{"formula": "Au2 La1 Sn2", "sg": "No. 11", "xc": "r2SCAN", "states at the Fermi level [per eV per atom]": 0.37}
{"formula": "In2 Pd2 Sc1", "sg": "No. 164", "xc": "r2SCAN", "states at the Fermi level [per eV per atom]": 0.32}